First-principles data

MS2 predicts that V6O13 in C2/m has a spin moment of vanadium of 0.75 Bohr magnetons and a spin moment of oxygen of 0.14 Bohr magnetons.